DFT results

Q: What does HSE06 hybrid DFT give for ScSI in No. 59?
A: The calculated band gap is 2.69 eV.